Computed values

[r2SCAN] Bi2EuMn2 (P-3m1) (remark: not the ground state): transverse speed of sound in a polycrystal = 1.691 km/s, elastic Debye temperature = 180.3 K